DFT results

Calculations on an interfacial Pb_Ge or Pb_Si defect in the Ge/Si(111) heterostructure (at a coverage of 1.95 × 10¹⁴ atoms cm⁻²) with DFT-r2SCAN yield a dopant segregation energy (interface minus Si bulk) of -0.08 eV, a dopant segregation energy (interface minus Ge bulk) of -0.10 eV, a solute energy difference (germanium interior minus silicon interior) of 0.02 eV and a change in band offsets (germanium relative to silicon) of -0.02 eV.
Calculations on Sb in place of As at the interface of In0.5Al0.5As on In0.5Ga0.5As(001) (1.44×10¹⁴ per cm²) with DFT-r2SCAN yield an energy of segregation to the interface from within In₀.₅Ga₀.₅As of 0.00 eV, an energy of segregation to the interface from within In₀.₅Al₀.₅As of -0.14 eV, an energy of partitioning from In₀.₅Ga₀.₅As into In₀.₅Al₀.₅As of 0.14 eV and a change in the band discontinuities ΔEv and ΔEc (In₀.₅Al₀.₅As minus In₀.₅Ga₀.₅As) of 0.00 eV.
Calculations on Mn substituting for Al, Ga or In at the In₀.₅Al₀.₅P/In₀.₅Ga₀.₅P(001) interface (at a coverage of 1.55 × 10¹⁴ atoms cm⁻²) with DFT-r2SCAN yield an energy of segregation to the interface from within In₀.₅Ga₀.₅P of 0.02 eV, an energy of segregation to the interface from within In₀.₅Al₀.₅P of -0.10 eV and an energy of partitioning from In₀.₅Ga₀.₅P into In₀.₅Al₀.₅P of 0.12 eV.
With DFT-r2SCAN, we obtain for a substitutional Mn impurity (Al or Ga site) at the AlN/GaN(0001) interface (at a coverage of 2.85 × 10¹⁴ atoms cm⁻²) (remark: a nearly equal site gives another shift) an energy of segregation to the interface from within GaN of -0.03 eV, an energy of segregation to the interface from within AlN of 0.03 eV, an energy of partitioning from GaN into AlN of -0.06 eV and a change in the band discontinuities ΔEv and ΔEc (AlN minus GaN) of -0.17 eV.
With DFT-r2SCAN, we obtain for Sn substituting for Si at the WSi₂(110)/Si(001) interface (at a coverage of 1.12 × 10¹⁴ atoms cm⁻²) (remark: an idealized interface; this method failed its lab check) a dopant segregation energy (interface minus Si bulk) of -0.48 eV, an energy of segregation to the interface from within WSi₂ of -2.21 eV, a partitioning energy (bulk WSi₂ minus bulk Si) of 1.73 eV and a ΔφBn, doped minus clean interface of -0.04 eV.
Calculations on P in place of Ge or Si at the interface of NiSi0.5Ge0.5(10-1) on Si0.5Ge0.5(111) (1.88×10¹⁴ per cm²) with DFT-r2SCAN (remark: an idealized interface; this method failed its lab check) yield an energy of segregation to the interface from within Si₀.₅Ge₀.₅ of -1.41 eV, an energy of segregation to the interface from within NiSi₀.₅Ge₀.₅ of -0.62 eV, an energy of partitioning from Si₀.₅Ge₀.₅ into NiSi₀.₅Ge₀.₅ of -0.80 eV and a ΔφBn, doped minus clean interface of 0.05 eV.
With DFT-r2SCAN, we obtain for La replacing Si at the interface between Si(001) and SiO₂, dimer interface model (at a coverage of 0.42 × 10¹⁴ atoms cm⁻²) (remark: an idealized interface; this method failed its lab check) a dopant segregation energy (interface minus Si bulk) of -3.03 eV.
Calculations on yttrium substitution for nickel at the NiSi(100)/Si(111) interface (at a coverage of 1.3 × 10¹⁴ atoms cm⁻²) with DFT-r2SCAN (remark: another sort of site lies lower; the contact is strongly strained; a lone dopant may differ; an idealized interface; this method failed its lab check) yield an energy of segregation to the interface from within NiSi of -1.96 eV.
Calculations on sulfur substituting for nitrogen at the Pt(311)/GaN(10-10) interface (at a coverage of 0.67 × 10¹⁴ atoms cm⁻²) with DFT-r2SCAN (remark: the reference site may not be converged; an idealized interface; this method failed its lab check on Si and Ge) yield an energy of segregation to the interface from within GaN of -1.80 eV.
Calculations on Y_Ni at the NiSi₀.₅Ge₀.₅(010)/Si₀.₅Ge₀.₅(001) interface (at a coverage of 1.62 × 10¹⁴ atoms cm⁻²) with DFT-HSE06 (remark: another sort of site lies lower; a lone dopant may differ; an idealized interface; the same calculation in r2SCAN failed its lab check) yield an energy of segregation to the interface from within NiSi₀.₅Ge₀.₅ of -1.95 eV and a ΔφBn, doped minus clean interface of -0.21 eV.
With DFT-r2SCAN, we obtain for substitutional C on the As site at the Ag(110)/GaAs(110) interface (at a coverage of 2.2 × 10¹⁴ atoms cm⁻²) (remark: the reference site may not be converged; a lone dopant may differ; an idealized interface; this method failed its lab check on Si and Ge) an energy of segregation to the interface from within GaAs of -0.52 eV.
Calculations on Ga substituting for Si at the TiSi(101)/Si(001) interface (at a coverage of 0.84 × 10¹⁴ atoms cm⁻²) with DFT-r2SCAN (remark: a nearly equal site gives another shift; an idealized interface; this method failed its lab check) yield a dopant segregation energy (interface minus Si bulk) of -0.88 eV, an energy of segregation to the interface from within TiSi of -0.69 eV and a ΔφBn, doped minus clean interface of -0.02 eV.
Calculations on S in place of Si at the interface of C54-TiSi2(111) on Si(001) (1.12×10¹⁴ per cm²) with DFT-r2SCAN (remark: a lone dopant may differ; an idealized interface; this method failed its lab check) yield an E_seg (bulk C54-TiSi₂ → interface) of -0.61 eV and a ΔφBn, doped minus clean interface of 0.01 eV.
With DFT-r2SCAN, we obtain for C54-TiSi₂(111)/Si(001) interface with interstitial F (at a coverage of 0.56 × 10¹⁴ atoms cm⁻²) (remark: another sort of site lies lower; an idealized interface; this method failed its lab check) a dopant segregation energy (interface minus Si bulk) of -1.93 eV, an E_seg (bulk C54-TiSi₂ → interface) of -3.14 eV and a ΔφBn, doped minus clean interface of 0.02 eV.
Calculations on the InAs/GaSb(001) heterojunction with an interfacial Sc_Ga defect (at a coverage of 1.33 × 10¹⁴ atoms cm⁻²) with DFT-r2SCAN yield an energy of segregation to the interface from within GaSb of -0.08 eV and a change in the band discontinuities ΔEv and ΔEc (InAs minus GaSb) of -0.03 eV.
With DFT-HSE06, we obtain for Sb_Si at the rough SiO₂/Si(001) interface (at a coverage of 1.69 × 10¹⁴ atoms cm⁻²) (remark: an idealized interface; this method failed its lab check) a dopant segregation energy (interface minus Si bulk) of -0.05 eV.
With DFT-HSE06, we obtain for nickel substitution for titanium at the TiSi(111)/Si(001) interface (at a coverage of 1.12 × 10¹⁴ atoms cm⁻²) (remark: another sort of site lies lower; an idealized interface; the same calculation in r2SCAN failed its lab check) an energy of segregation to the interface from within TiSi of -1.01 eV and a ΔφBn, doped minus clean interface of 0.01 eV.
With DFT-r2SCAN, we obtain for Sb in place of Si at the interface of Y3Si5(0001) on Si(111) (1.3×10¹⁴ per cm²) (remark: a lone dopant may differ; an idealized interface; this method failed its lab check) a dopant segregation energy (interface minus Si bulk) of -0.72 eV, an energy of segregation to the interface from within Y₃Si₅ of 0.54 eV and a partitioning energy (bulk Y₃Si₅ minus bulk Si) of -1.26 eV.
With DFT-r2SCAN, we obtain for F_i at the SiO₂/Si(110) interface (abrupt interface model) (at a coverage of 1.59 × 10¹⁴ atoms cm⁻²) (remark: another sort of site lies lower; an idealized interface; this method failed its lab check) a dopant segregation energy (interface minus Si bulk) of -1.22 eV and a ΔV_dopant (electron energy, SiO₂ − Si) of 0.25 eV.
Calculations on In in place of Ge at the interface of NiGe(010) on Ge(001) (1.55×10¹⁴ per cm²) with DFT-HSE06 (remark: an idealized interface; the same calculation in r2SCAN failed its lab check) yield a dopant segregation energy (interface minus Ge bulk) of -1.01 eV, an energy of segregation to the interface from within NiGe of -0.33 eV and a partitioning energy (bulk NiGe minus bulk Ge) of -0.67 eV.
Calculations on Pd_Ni at the NiSi₀.₅Ge₀.₅(010)/Si₀.₅Ge₀.₅(001) interface (at a coverage of 1.62 × 10¹⁴ atoms cm⁻²) with DFT-HSE06 (remark: an idealized interface; the same calculation in r2SCAN failed its lab check) yield an energy of segregation to the interface from within NiSi₀.₅Ge₀.₅ of -0.26 eV and a ΔφBn, doped minus clean interface of -0.01 eV.
With DFT-r2SCAN, we obtain for Ga replacing Si at the interface between C49-TiSi₂(010) and Si(001) (at a coverage of 0.84 × 10¹⁴ atoms cm⁻²) (remark: a nearly equal site gives another shift; the contact is strongly strained; an idealized interface; this method failed its lab check) a dopant segregation energy (interface minus Si bulk) of -0.90 eV and a ΔE_seg from C49-TiSi₂ of -0.33 eV.
With DFT-HSE06, we obtain for Cu as an interstitial at the interface of TiSi(111) on Si(001) (1.12×10¹⁴ per cm²) (remark: another sort of site lies lower; a nearly equal site gives another shift; an idealized interface; the same calculation in r2SCAN failed its lab check) a dopant segregation energy (interface minus Si bulk) of -1.62 eV, an energy of segregation to the interface from within TiSi of -2.34 eV, a partitioning energy (bulk TiSi minus bulk Si) of 0.72 eV and a ΔφBn, doped minus clean interface of -0.13 eV.